Computed values

DFT (LDA) run on AlInGa₄P₂Sb₄ (space group Cm) (remark: doubtful: it includes the strain energy of another functional's geometry) finished: energy relative to the composition-weighted average of InGa₂PSb₂ and AlGa₂PSb₂ in their P3m1 forms = 0.424 meV/atom